Task: estimate the r²SCAN with HSE06 band edges result for the Cr_Sc defect in potassium erbium scandium oxide K4Er3ScO8 in R-3m.
Answer: 300 K emission peak width (FWHM) for capture of a CBM electron by the +1 charge state 0.69 eV

Q: What does r²SCAN with HSE06 band edges give for the V_As defect in BeZnSi2As4 in I-4?
A: The 300 K emission peak width (FWHM) for capture of a CBM electron by the 0 charge state is 0.30 eV.